Er2Si2O7 [P21/c] by r2SCAN meta-GGA → CV,m at 50 K 31 J/(mol K), CV,m at 100 K 77 J/(mol K), CV,m at 200 K 146 J/(mol K), CV,m at 298 K 187 J/(mol K), CV,m at 600 K 242 J/(mol K), CV,m at 1000 K 262 J/(mol K)